FeCoPt (P63/mmc) was studied in r2SCAN, where its Fe 3d partial density of states at the Fermi level per eV per Fe atom equals 0.15, its Co 3d partial density of states at the Fermi level per eV per Co atom equals 0.24 and its Pt 5d partial density of states at the Fermi level per eV per Pt atom equals 0.13.
Within r2SCAN, Th2Ni17-type Lu2Co17 is found to have a Lu 5d partial density of states at the Fermi level per eV per Lu atom of 0.46, a Lu 4f partial density of states at the Fermi level per eV per Lu atom of 0.005 and a Co 3d partial density of states at the Fermi level per eV per Co atom of 0.80.
Within r2SCAN, MnCoZn (P3m1) is found to have a Mn 3d partial density of states at the Fermi level per eV per Mn atom of 0.83, a Co 3d partial density of states at the Fermi level per eV per Co atom of 0.64 and a Zn 3d partial density of states at the Fermi level per eV per Zn atom of 0.015.
Ba2AuZn4Al3 (P-4m2) was studied in r2SCAN, where its Ba 5d partial density of states at the Fermi level per eV per Ba atom equals 0.67, its Au 5d partial density of states at the Fermi level per eV per Au atom equals 0.073, its Zn 3d partial density of states at the Fermi level per eV per Zn atom equals 0.011 and its Al 3p partial density of states at the Fermi level per eV per Al atom equals 0.61.
Mg6GaSi2 (Immm) was studied in r2SCAN, where its Ga 4s partial density of states at the Fermi level per eV per Ga atom equals 0.072, its Ga 4p partial density of states at the Fermi level per eV per Ga atom equals 0.48 and its Si 3p partial density of states at the Fermi level per eV per Si atom equals 0.33.
Within r2SCAN, Ca6Au5P (Immm) is found to have a Ca 3d partial density of states at the Fermi level per eV per Ca atom of 0.39, an Au 5d partial density of states at the Fermi level per eV per Au atom of 0.031 and a P 3p partial density of states at the Fermi level per eV per P atom of 0.12.
Within r²SCAN+rVV10, La6SbAs2Te3 (C2/m) is found to have a La 5d partial density of states at the Fermi level per eV per La atom of 0.64, a La 4f partial density of states at the Fermi level per eV per La atom of 0.098, a Sb 5s partial density of states at the Fermi level per eV per Sb atom of 0.003, a Sb 5p partial density of states at the Fermi level per eV per Sb atom of 0.086, an As 4s partial density of states at the Fermi level per eV per As atom of 0.002 and an As 4p partial density of states at the Fermi level per eV per As atom of 0.051.
Within r2SCAN, NiAuSe2 (R-3m) is found to have a Ni 3d partial density of states at the Fermi level per eV per Ni atom of 0.28, an Au 5d partial density of states at the Fermi level per eV per Au atom of 0.070 and a Se 4p partial density of states at the Fermi level per eV per Se atom of 0.35.
Within r2SCAN, MgRuB4 (Pbam) is found to have a Ru 4d partial density of states at the Fermi level per eV per Ru atom of 1.02 and a B 2p partial density of states at the Fermi level per eV per B atom of 0.15.
BaOs2Si2 (Fddd) was studied in r2SCAN, where its Ba 5d partial density of states at the Fermi level per eV per Ba atom equals 0.15, its Os 5d partial density of states at the Fermi level per eV per Os atom equals 0.36 and its Si 3p partial density of states at the Fermi level per eV per Si atom equals 0.12.
Mg2Cu3In3 (P63/mcm) was studied in r2SCAN, where its Cu 3d partial density of states at the Fermi level per eV per Cu atom equals 0.062, its In 5s partial density of states at the Fermi level per eV per In atom equals 0.14 and its In 5p partial density of states at the Fermi level per eV per In atom equals 0.33.
Within r2SCAN, NbRu2Ir (P4/mmm) is found to have a Nb 4d partial density of states at the Fermi level per eV per Nb atom of 0.48, a Ru 4d partial density of states at the Fermi level per eV per Ru atom of 1.10 and an Ir 5d partial density of states at the Fermi level per eV per Ir atom of 0.60.